Within r²SCAN+D4, K3AlP2 (Ibam) (under biaxial strain of +2.4% in the (001) plane) (remark: doubtful) is found to have a mean electronic relative permittivity of 5.274 and a long-wavelength refractive index (mean over directions) of 2.297.
Within DFT (PBEsol), Pb2Zn2SeSTe2 (Pm) (remark: doubtful) is found to have a mean electronic relative permittivity of 11.97 and a long-wavelength refractive index (mean over directions) of 3.461.
Ti2Pd2GeSi (R3m) (under biaxial strain of +2.4% in the (0001) plane) was studied in DFT (PBEsol) (remark: doubtful), where its mean electronic relative permittivity equals 21.87 and its long-wavelength refractive index (mean over directions) equals 4.676.
Th4N4BrF3 (I4mm) was studied in EV93, where its mean electronic relative permittivity equals 5.253, its long-wavelength refractive index (mean over directions) equals 2.292 and its birefringence (extraordinary less ordinary index) equals -0.251.
BeZn4SeTe4 (R3m) was studied in DFT (PBEsol) (remark: doubtful), where its mean electronic relative permittivity equals 8.488, its mean lattice thermal conductivity at 300 K equals 11.10 W/(m K), its lattice thermal conductivity across the c axis at 300 K equals 12.29 W/(m K), its lattice thermal conductivity along the c axis at 300 K equals 8.720 W/(m K), its mean lattice thermal conductivity at 300 K with a single isotope of each element equals 11.56 W/(m K) and its long-wavelength refractive index (mean over directions) equals 2.913.
Tl2TeS4 (I4/m) was studied in EV93, where its mean electronic relative permittivity equals 8.565 and its long-wavelength refractive index (mean over directions) equals 2.927.
Within r²SCAN+D3(BJ)-ATM, KRbTiF4Cl2 (Cm) is found to have a mean electronic relative permittivity of 2.538 and a long-wavelength refractive index (mean over directions) of 1.593.
Within DFT (PBEsol), TlScF6 (R-3) is found to have a mean electronic relative permittivity of 2.535, a long-wavelength refractive index (mean over directions) of 1.592 and a birefringence (extraordinary less ordinary index) of 0.018.